Ba₂LuWO₆ (No. 123), ordered, space group P4/mmm, 33% unlike pairs by MS0 (remark: doubtful: it includes the strain energy of another functional's geometry) → relative energy E_rel (reference: Fm3̄m ordering) 99.20 meV atom⁻¹